Within r²SCAN+rVV10, NdYb3S6 in P21/m (at 300 K) is found to have a median phonon group velocity (heat-carrying modes, κ_max direction) of 1.4 km s⁻¹ and a κ-weighted median phonon lifetime for transport along the most conductive direction of 13 ps.